crystal & symmetry & functional & remark & result \\
\hline
Fe$_{6}$CoPt$_{2}$Ni$_{3}$ & P4mm & vdW-DF2 & another spin order may be lower & net magnetic moment 19.55 μB per formula unit \\
NaSbBr$_{2}$F$_{2}$ & Cmm2 & r2SCAN & - & magnetic moment 0.00 μB/formula unit \\
AuV$_{3}$O$_{6}$ & Cmc2$_{1}$ & r2SCAN+U & the magnetic order is undecided & net moment 3.1 μB/formula unit \\
Eu$_{4}$Sb$_{2}$O & I4/mmm & HSE06 & - & magnetic moment per formula unit 28.0 μB \\